DFT results

Formula & Symmetry & Case & Method & Result \\
\hline
Fe$_3$Ni$_{13}$ & Amm2, #38 & - & r2SCAN & J$_s$ 1.23 T; spin polarization ratio at the Fermi level -70 % \\
MgHg$_3$Te$_4$ & P-4m2, #115 & - & HSE06 & computed minimum direct band gap 0.595 eV \\
Ag$_2$Cr$_2$GeS$_6$ (0 1 0) & C2/m, #12 & outermost layer AgCr, subsurface 2 S, from the bulk band edges & HSE06 & surface ionization potential (IP) 6.27 eV \\
In3AlSb3As & Pmm2 & - & HSE06 & average electron effective mass 0.04 m_e \\